First-principles data

formula & symmetry & method & result \\
\hline
tetragonal VCoRhGe (vanadium cobalt rhodium germanide) & No. 119 & r²SCAN & electron occupation of the 4s subshell per germanium atom 1.4; centroid of the occupied Ge 4s PDOS (E$_F$ = 0) -10.36 eV; electron occupation of the 4p subshell per germanium atom 3.1; centroid of the occupied Ge 4p PDOS (E$_F$ = 0) -4.75 eV \\
monoclinic AsBa$_4$BiBr$_2$ & No. 10 & r²SCAN+rVV10 & electron occupation of the 4s subshell per arsenic atom 1.8; occupied As 4s band center relative to the valence band maximum -8.72 eV; electron occupation of the 4p subshell per arsenic atom 5.0; occupied As 4p band center relative to the valence band maximum -0.78 eV; electron occupation of the 4p subshell per bromine atom 5.8; occupied Br 4p band center relative to the valence band maximum -4.57 eV \\
ScCm2TaO7 & Imma & r²SCAN & electron occupation of the 3d subshell per scandium atom 1.1; occupied Sc 3d band center relative to the valence band maximum -3.13 eV; Cm 6d orbital occupancy per atom 1.1; occupied Cm 6d band center relative to the VBM -3.65 eV; Cm 5f orbital occupancy per atom 7.1; occupied Cm 5f band center relative to the VBM -1.30 eV \\
orthorhombic BaPd$_3$Sb (barium palladium antimonide) & No. 74 & r²SCAN & electron occupation of the 5p subshell per antimony atom 3.8; centroid of the occupied Sb 5p PDOS (E$_F$ = 0) -3.36 eV \\
Ni12CuZn3 & P4/mmm & r²SCAN & electron occupation of the 3d subshell per nickel atom 8.9; centroid of the occupied Ni 3d PDOS (E$_F$ = 0) -1.89 eV; electron occupation of the 3d subshell per copper atom 9.7; centroid of the occupied Cu 3d PDOS (E$_F$ = 0) -3.17 eV; electron occupation of the 3d subshell per zinc atom 10; centroid of the occupied Zn 3d PDOS (E$_F$ = 0) -7.30 eV \\
BaAu2Sn2 & I4/mmm & r²SCAN & electron occupation of the 5p subshell per tin atom 3.2; centroid of the occupied Sn 5p PDOS (E$_F$ = 0) -2.86 eV \\
triclinic C$_9$H$_{12}$N$_6$O$_5$ & No. 2 & r²SCAN+rVV10 & electron occupation of the 2p subshell per carbon atom 2.3; occupied C 2p band center relative to the valence band maximum -6.22 eV; electron occupation of the 1s subshell per hydrogen atom 0.6; occupied H 1s band center relative to the valence band maximum -6.47 eV; electron occupation of the 2p subshell per oxygen atom 4.6; occupied O 2p band center relative to the valence band maximum -3.87 eV \\
triclinic intermetallic Mg$_8$Al$_3$ & No. 2 & r²SCAN & electron occupation of the 3p subshell per aluminum atom 3.8; centroid of the occupied Al 3p PDOS (E$_F$ = 0) -2.45 eV \\
La12Cu5Ga & Immm & r²SCAN & electron occupation of the 4s subshell per gallium atom 1.2; centroid of the occupied Ga 4s PDOS (E$_F$ = 0) -5.90 eV; electron occupation of the 4p subshell per gallium atom 2.1; centroid of the occupied Ga 4p PDOS (E$_F$ = 0) -1.35 eV \\
cubic double perovskite IrNiO$_6$Sr$_2$ & - & r²SCAN+U & electron occupation of the 3d subshell per nickel atom 8.1; occupied Ni 3d band center relative to the valence band maximum -3.41 eV; electron occupation of the 5d subshell per iridium atom 6.0; occupied Ir 5d band center relative to the valence band maximum -5.37 eV; electron occupation of the 2p subshell per oxygen atom 5.1; occupied O 2p band center relative to the valence band maximum -3.08 eV \\
triclinic C$_{12}$H$_{12}$Cu$_3$N$_8$ & No. 2 & r²SCAN+rVV10 & electron occupation of the 1s subshell per hydrogen atom 0.7; occupied H 1s band center relative to the valence band maximum -7.52 eV \\
tetragonal intermetallic Hf$_5$Fe$_4$Pt & No. 123 & r²SCAN & electron occupation of the 5d subshell per hafnium atom 3.1; centroid of the occupied Hf 5d PDOS (E$_F$ = 0) -2.52 eV; electron occupation of the 3d subshell per iron atom 6.9; centroid of the occupied Fe 3d PDOS (E$_F$ = 0) -1.70 eV; electron occupation of the 5d subshell per platinum atom 8.9; centroid of the occupied Pt 5d PDOS (E$_F$ = 0) -4.46 eV \\
tetragonal BLaNNi & No. 129 & r²SCAN & electron occupation of the 2p subshell per boron atom 2.2; centroid of the occupied B 2p PDOS (E$_F$ = 0) -4.59 eV; electron occupation of the 2p subshell per nitrogen atom 3.9; centroid of the occupied N 2p PDOS (E$_F$ = 0) -4.32 eV \\
Mg4IrSn & P-1 & r²SCAN & electron occupation of the 5d subshell per iridium atom 8.6; centroid of the occupied Ir 5d PDOS (E$_F$ = 0) -2.62 eV; electron occupation of the 5s subshell per tin atom 1.8; centroid of the occupied Sn 5s PDOS (E$_F$ = 0) -7.44 eV; electron occupation of the 5p subshell per tin atom 4.2; centroid of the occupied Sn 5p PDOS (E$_F$ = 0) -2.41 eV \\
triclinic C$_{14}$H$_{14}$B$_2$N$_2$NiO$_8$S$_4$ & No. 2 & r²SCAN+rVV10 & electron occupation of the 2p subshell per boron atom 1.3; occupied B 2p band center relative to the valence band maximum -6.31 eV; electron occupation of the 2p subshell per carbon atom 2.4; occupied C 2p band center relative to the valence band maximum -6.31 eV; electron occupation of the 2p subshell per oxygen atom 4.7; occupied O 2p band center relative to the valence band maximum -5.39 eV \\
monoclinic intermetallic Fe$_2$CoPt$_8$ & No. 12 & r²SCAN & electron occupation of the 3d subshell per iron atom 6.4; centroid of the occupied Fe 3d PDOS (E$_F$ = 0) -3.85 eV; electron occupation of the 3d subshell per cobalt atom 7.6; centroid of the occupied Co 3d PDOS (E$_F$ = 0) -2.69 eV; electron occupation of the 5d subshell per platinum atom 9.0; centroid of the occupied Pt 5d PDOS (E$_F$ = 0) -3.58 eV \\
orthorhombic Pr$_2$NiO$_4$ (praseodymium nickel oxide) & No. 64 & r²SCAN+U & electron occupation of the 5d subshell per praseodymium atom 1.3; occupied Pr 5d band center relative to the valence band maximum -3.56 eV; electron occupation of the 3d subshell per nickel atom 8.2; occupied Ni 3d band center relative to the valence band maximum -2.92 eV; electron occupation of the 2p subshell per oxygen atom 5.0; occupied O 2p band center relative to the valence band maximum -3.07 eV \\
triclinic AlN$_7$O$_2$Si$_5$Sr & No. 1 & r²SCAN & electron occupation of the 2p subshell per nitrogen atom 4.6; occupied N 2p band center relative to the valence band maximum -3.34 eV \\
tetragonal intermetallic NbNiCuZn & No. 99 & r²SCAN & electron occupation of the 3d subshell per zinc atom 10; centroid of the occupied Zn 3d PDOS (E$_F$ = 0) -7.61 eV \\
GaMn$_6$YGe$_5$ & P-6m2 & r²SCAN & electron occupation of the 4p subshell per gallium atom 2.3; centroid of the occupied Ga 4p PDOS (E$_F$ = 0) -3.64 eV; electron occupation of the 4s subshell per germanium atom 1.4; centroid of the occupied Ge 4s PDOS (E$_F$ = 0) -8.90 eV; electron occupation of the 4p subshell per germanium atom 3.0; centroid of the occupied Ge 4p PDOS (E$_F$ = 0) -3.38 eV \\
monoclinic Cu$_5$Mg$_4$O$_{18}$Te$_3$ & No. 15 & r²SCAN+U & electron occupation of the 2p subshell per oxygen atom 5.2; occupied O 2p band center relative to the valence band maximum -3.18 eV \\
Rb2TiSi6O15 & Cc & r²SCAN & electron occupation of the 2p subshell per oxygen atom 5.2; occupied O 2p band center relative to the valence band maximum -2.74 eV \\
Sc5GeTe4 & I4/m & r²SCAN & electron occupation of the 5s subshell per tellurium atom 1.7; centroid of the occupied Te 5s PDOS (E$_F$ = 0) -12.69 eV; electron occupation of the 5p subshell per tellurium atom 4.7; centroid of the occupied Te 5p PDOS (E$_F$ = 0) -4.35 eV \\
tetragonal PrCuSb$_2$ (praseodymium copper antimonide) & No. 129 & r²SCAN & electron occupation of the 5d subshell per praseodymium atom 2.3; centroid of the occupied Pr 5d PDOS (E$_F$ = 0) -2.59 eV; electron occupation of the 3d subshell per copper atom 9.8; centroid of the occupied Cu 3d PDOS (E$_F$ = 0) -3.11 eV; electron occupation of the 5s subshell per antimony atom 1.6; centroid of the occupied Sb 5s PDOS (E$_F$ = 0) -9.52 eV \\
monoclinic C$_{10}$H$_{18}$CuN$_2$O$_8$ & No. 14 & r²SCAN+rVV10 & electron occupation of the 2p subshell per nitrogen atom 2.9; occupied N 2p band center relative to the valence band maximum -4.80 eV; electron occupation of the 1s subshell per hydrogen atom 0.6; occupied H 1s band center relative to the valence band maximum -6.07 eV; electron occupation of the 3d subshell per copper atom 9.2; occupied Cu 3d band center relative to the valence band maximum -2.08 eV \\
Pt3In2As & Cmcm & r²SCAN & electron occupation of the 5d subshell per platinum atom 8.9; centroid of the occupied Pt 5d PDOS (E$_F$ = 0) -3.66 eV; electron occupation of the 5s subshell per indium atom 1.2; centroid of the occupied In 5s PDOS (E$_F$ = 0) -6.01 eV; electron occupation of the 5p subshell per indium atom 1.9; centroid of the occupied In 5p PDOS (E$_F$ = 0) -3.97 eV \\
monoclinic NaO$_8$S$_2$Y & No. 11 & r²SCAN & electron occupation of the 4d subshell per yttrium atom 1.1; occupied Y 4d band center relative to the valence band maximum -4.06 eV; electron occupation of the 3p subshell per sulfur atom 1.2; occupied S 3p band center relative to the valence band maximum -6.26 eV; electron occupation of the 2p subshell per oxygen atom 4.9; occupied O 2p band center relative to the valence band maximum -2.94 eV \\
tetragonal Gd$_2$RhGa$_4$Ge$_2$ (gadolinium rhodium gallium germanide) & No. 139 & r²SCAN & electron occupation of the 5d subshell per gadolinium atom 2.3; centroid of the occupied Gd 5d PDOS (E$_F$ = 0) -2.66 eV; electron occupation of the 4f subshell per gadolinium atom 7.1; centroid of the occupied Gd 4f PDOS (E$_F$ = 0) -5.31 eV; electron occupation of the 4d subshell per rhodium atom 8.4; centroid of the occupied Rh 4d PDOS (E$_F$ = 0) -3.21 eV \\
orthorhombic intermetallic Ca$_8$InGa$_2$ & No. 71 & r²SCAN & electron occupation of the 4p subshell per gallium atom 3.8; centroid of the occupied Ga 4p PDOS (E$_F$ = 0) -1.22 eV \\
tetragonal CaMnFeAs$_2$ (calcium manganese iron arsenide) & No. 119 & r²SCAN & electron occupation of the 3d subshell per manganese atom 5.7; centroid of the occupied Mn 3d PDOS (E$_F$ = 0) -2.81 eV; electron occupation of the 3d subshell per iron atom 6.7; centroid of the occupied Fe 3d PDOS (E$_F$ = 0) -2.99 eV; electron occupation of the 4s subshell per arsenic atom 1.7; centroid of the occupied As 4s PDOS (E$_F$ = 0) -11.36 eV \\
rhombohedral intermetallic TaCrZn & No. 166 & r²SCAN & electron occupation of the 5d subshell per tantalum atom 4.2; centroid of the occupied Ta 5d PDOS (E$_F$ = 0) -1.98 eV; electron occupation of the 3d subshell per chromium atom 5.2; centroid of the occupied Cr 3d PDOS (E$_F$ = 0) -2.11 eV; electron occupation of the 3d subshell per zinc atom 9.9; centroid of the occupied Zn 3d PDOS (E$_F$ = 0) -7.43 eV \\
monoclinic Ta$_2$V$_4$Au$_3$C$_3$ (tantalum vanadium gold carbide) & No. 15 & r²SCAN & electron occupation of the 2p subshell per carbon atom 3.3; centroid of the occupied C 2p PDOS (E$_F$ = 0) -4.72 eV \\